Calculated properties

BeAl2Se4 (I-4); r2SCAN meta-GGA; K/G 1.54; longitudinal wave speed c<sub>L</sub> 4.89 km s⁻¹; shear wave velocity 2.88 km s⁻¹; average elastic wave velocity v<sub>m</sub> 3.20 km s⁻¹; θ<sub>D</sub> 337 K; theoretical minimum κ<sub>L</sub> 0.75 W/(m·K)
wurtzite-stannite Cu<sub>2</sub>MnSiS<sub>4</sub>; r2SCAN meta-GGA; C<sub>11</sub> 126 GPa; C<sub>12</sub> 61.6 GPa; C<sub>13</sub> 56.0 GPa; C<sub>22</sub> 117 GPa; C<sub>23</sub> 53.0 GPa; C<sub>33</sub> 149 GPa